When GaZn₂Cu₃ (space group Cmmm) is calculated with r2SCAN, the unscreened plasma energy of free electrons is 8.67 eV, the least unscreened plasma energy over polarisations is 8.32 eV, the lowest plasmon is 13.89 eV, the plasmonic quality −ε1/ε2 at 633 nm is 0.54, the sunlight absorbed by an opaque piece is 25 % and the daylight through a 10 nm film is 26 %.

When Ga₃Ba (space group P6₃/mmc) is calculated with r2SCAN, the shear modulus is 14.0 GPa, the Young's modulus is 37.5 GPa, the Poisson ratio is 0.34, the density is 5.52 g/cm³, the hydrostatic bulk modulus is 38.0 GPa and the universal anisotropy index is 1.0.

We ran r²SCAN + spin-orbit coupling on Ag2HgSiTe2Se2 (space group C2) (remark: The undoped crystal's own electrons and holes change the coefficient by 10 μV/K or more up to 10¹⁸ per cm³ at 600 K and up to 10¹⁹ at 900 K, and the second set's often at heavier doping and lower temperature too. Those values, of which some even have their sign reversed, hang on the gap, and on giving electrons and holes the same relaxation time. r2SCAN usually makes a gap too narrow. HSE06 gives these bands a gap of 0.88 eV) and found that its undoped Seebeck coefficient (third, 300 K) is -695 μV/K, its undoped Seebeck coefficient (third, 600 K) is -326 μV/K and its undoped Seebeck coefficient (third, 900 K) is -175 μV/K.

We ran r2SCAN on Sm3AuO6 (space group P-1) and found that its bulk modulus is 142 GPa.

We ran Boltzmann equation in r²SCAN+U, with Ni's mass set to 24.3 on NiMgO₃ (space group R3̄) (temperature: 300, mass of: Ni, mass: 24.3) and found that its share of the lattice thermal conductivity that is tunnelling between modes at 300 K by the Boltzmann equation in r2SCAN+U, with one element's mass changed is 1.39 %, its share of the heat-carrying phonons' scattering that is by four-phonon collisions at 300 K by the Boltzmann equation in r2SCAN+U, with one element's mass changed is 3.6 %, its free path beyond which half of the heat is carried at 300 K by the Boltzmann equation in r2SCAN+U, with one element's mass changed is 51.9 nm, its lattice thermal conductivity along a at 300 K by the Boltzmann equation in r2SCAN+U, with one element's mass changed is 26.10 W/(m K), its lattice thermal conductivity along b at 300 K by the Boltzmann equation in r2SCAN+U, with one element's mass changed is 26.10 W/(m K) and its lattice thermal conductivity along c at 300 K by the Boltzmann equation in r2SCAN+U, with one element's mass changed is 20.43 W/(m K).

When AlIn₃Cu₄Se₈ (space group P1) is calculated with r²SCAN shifted to the HSE06 gap, the refractive index at long wavelengths is 2.87, the electronic permittivity is 8.26, the refractive index at 589 nm is 3.11, the birefringence at long wavelengths is 0.031, the birefringence at 589 nm is 0.068 and the onset of direct absorption at 1 per μm is 1.12 eV.

When Ga₃ZnPt₄Ba₂ (space group P4̄m2) is calculated with r2SCAN (remark: metallic, and in good metals electrons carry most of the heat), the bulk over shear modulus is 5.07, the longitudinal sound speed is 3.33 km/s, the transverse sound speed is 1.31 km/s, the mean sound speed is 1.49 km/s, the Debye temperature is 161 K and the minimum lattice thermal conductivity is 0.44 W/(m K).

When WOBr₄ (space group I4) (temperature: 600, bands: hse06, carriers: holes, doping: 19) is calculated with AMSET without the carriers' screening of phonons (r²SCAN's bands fitted to HSE06's, with spin-orbit coupling), the mobility of holes at 600 K by AMSET is 1 cm²/(V s), the mobility of holes at 600 K by AMSET along the second-best axis is 1 cm²/(V s), the share of polar phonons in the pure crystal's scattering of holes at 600 K is 62 %, the rate at which polar phonons scatter holes in the pure crystal at 600 K is 310.4 per ps, the mobility with 10¹⁹ holes per cm³ at 600 K by AMSET is 0.0 cm²/(V s) and the conductivity with 10¹⁹ holes per cm³ at 600 K by AMSET is 1 S/cm.

We ran r2SCAN on TiRhSr₂O₆ (space group C2/m) and found that its site moments (Rh) is 0.48 μB and its site moments (Ti) is -0.04 μB.

When GaInCo₂Fe₂Ti₂ (space group P4̄m2) is calculated with r2SCAN, the colour CIELAB (L*) is 75, the colour CIELAB (a*) is 0.00, the colour CIELAB (b*) is -5 and the colour CIELAB (C*) is 5.

When Al₁₀IrCu (space group Pmmm) ((2,2) superlattice) is calculated with r2SCAN, the density is 4.808 g/cm³, the mean distance to the nearest neighbour is 2.688 Å, the lattice constant a is 2.831 Å, the lattice constant b is 11.24 Å, the lattice constant c is 11.41 Å and the mean distance from Ir to its 12 nearest neighbours is 2.674 Å.

When an IrGe contact to SiGe (110) is calculated with r²SCAN with HSE06 band edges, the electron barrier is 0.856 eV and the hole barrier is 0.178 eV.

When Yb2W2C3 (space group C2/m) is calculated with r2SCAN, the volume is 15 Å³/atom.

When Cs₃Ge (space group I4̄3m) is calculated with r2SCAN, the net magnetic moment is 0.0 μB/atom.

We ran r2SCAN on P_S (next to 3 W) in VW₃S₆Se₂ (space group Imm2) (1 of 12 replaced) (remark: doubtful: it includes the strain energy of another functional's geometry) and found that its substitution energy is 1.9 eV.

When PdC₁₀N₂H₈Cl₄ (space group P1̄) is calculated with r²SCAN+rVV10 shifted to the HSE06 gap, the refractive index at long wavelengths is 1.83, the electronic permittivity is 3.34, the refractive index at 589 nm is 1.87, the birefringence at long wavelengths is 0.366, the birefringence at 589 nm is 0.405 and the Abbe number is 25.